First-principles data

## Ca2AuGa7 (No. 115)
r2SCAN results
energy above hull: 24 meV/atom
cohesive energy: 3.22 eV/atom
states at Fermi level: 0.21 per eV per atom
unenhanced Sommerfeld coefficient: 4.9 mJ/(mol K²)
density: 6.44 g/cm³
formation energy with spin-orbit coupling: -0.479 eV/atom

## VFeCoZn (No. 216)
PBEsol+DMFT results
electronic heat capacity coefficient γ: 2.412 mJ/(mol K²)

## La2Fe2C3 (No. 12)
r2SCAN results
energy above hull: 119 meV/atom
cohesive energy: 5.83 eV/atom
states at Fermi level: 0.39 per eV per atom
unenhanced Sommerfeld coefficient: 6.37 mJ/(mol K²)
density: 6.79 g/cm³

## HfTi2N2 (No. 71), external pressure of 7.5 GPa
PBEsol+DMFT results
electronic heat capacity coefficient γ: 5.730 mJ/(mol K²)

## MgHgS2 (No. 156)
r2SCAN results
volume at 300 K: 24.49 Å³/atom
density at 300 K: 4.90 g/cm³
static bulk modulus: 59 GPa
bulk modulus at 0 K: 58 GPa
bulk modulus at 300 K: 57 GPa
heat capacity at constant pressure at 300 K: 91.2 J/(mol K)

## Ta3VW4 (No. 123)
r2SCAN results
energy above hull: 59 meV/atom
cohesive energy: 7.62 eV/atom
states at Fermi level: 0.78 per eV per atom
unenhanced Sommerfeld coefficient: 14.72 mJ/(mol K²)
density: 16.99 g/cm³
formation energy with spin-orbit coupling: -0.067 eV/atom

## Cs2MgFe(CN)6 (cesium magnesium hexacyanoferrate(II)) (No. 225)
r2SCAN results
isochoric heat capacity (50 K): 85 J/(mol K)
isochoric heat capacity (100 K): 146 J/(mol K)
isochoric heat capacity (200 K): 234 J/(mol K)
isochoric heat capacity (298 K): 283 J/(mol K)
isochoric heat capacity (600 K): 338 J/(mol K)
isochoric heat capacity (1000 K): 365 J/(mol K)

## Au6Zn5Ga (No. 65)
r2SCAN results
energy above hull: 44 meV/atom
cohesive energy: 2.75 eV/atom
states at Fermi level: 0.23 per eV per atom
unenhanced Sommerfeld coefficient: 6.6 mJ/(mol K²)
density: 13.84 g/cm³
formation energy with spin-orbit coupling: -0.192 eV/atom

## SrNiZr2N4 (No. 63)
r2SCAN results
energy above hull: 18 meV/atom
cohesive energy: 5.94 eV/atom
states at Fermi level: 0.14 per eV per atom
unenhanced Sommerfeld coefficient: 2.56 mJ/(mol K²)
density: 6.16 g/cm³

## FeB (iron monoboride) (No. 63)
PBEsol+DMFT results
electronic heat capacity coefficient γ: 22.88 mJ/(mol K²)
lab value: FeB (Pnma): Sommerfeld coefficient 10.33 mJ/(mol K²)

## CaLaSn (I4/mmm)
r2SCAN results
energy above hull: 0.0 meV/atom
cohesive energy: 3.86 eV/atom
states at Fermi level: 0.29 per eV per atom
unenhanced Sommerfeld coefficient: 2.01 mJ/(mol K²)
density: 4.93 g/cm³
formation energy with spin-orbit coupling: -0.769 eV/atom

## WMnFeAl (F-43m), (110) surface, 4.1 Å film
PBEsol+DMFT results
electronic heat capacity coefficient γ: 42.00 mJ/(mol K²)

## NbCd3 (Pm-3m)
PET-OMAD-S (machine-learned potential) results
lowest optical phonon at the zone centre (negative if imaginary): 108.6 cm⁻¹
mean linear thermal expansion coefficient at 300 K: 12.52 10⁻⁶/K
mean Grüneisen parameter at 300 K: 1.920
heat capacity at constant pressure at 300 K: 98.72 J/(mol K)
entropy at 298.15 K: 157.96 J/(mol K)

## PuSnOSe2 (P4/nmm)
r2SCAN+rVV10 results
cohesive energy: 4.87 eV/atom
states at Fermi level: 0.51 per eV per atom
unenhanced Sommerfeld coefficient: 6.00 mJ/(mol K²)
density: 8.12 g/cm³
formation energy with spin-orbit coupling: -1.788 eV/atom

## Ni3AuC (No. 221)
r2SCAN results
energy above hull: 114 meV/atom
cohesive energy: 4.89 eV/atom
states at Fermi level: 0.50 per eV per atom
unenhanced Sommerfeld coefficient: 5.90 mJ/(mol K²)
density: 11.56 g/cm³
formation energy with spin-orbit coupling: 0.109 eV/atom

## RaCuAmS3 (No. 63)
r2SCAN results
energy above hull: 0.0 meV/atom
cohesive energy: 4.50 eV/atom
states at Fermi level: 0.44 per eV per atom
unenhanced Sommerfeld coefficient: 6.24 mJ/(mol K²)
density: 7.02 g/cm³
formation energy with spin-orbit coupling: -1.772 eV/atom